First-principles data

Within r2SCAN, TiMoC [I-4m2] is found to have a unit cell volume (Z = 4) of 154.9 Å³ and a volume per atom of 12.91 Å³. Al4P2AsSb [Pmm2] was studied in GFN1-xTB (tight binding), where its unit cell volume equals 177.5 Å³ and its number of formula units Z equals 1.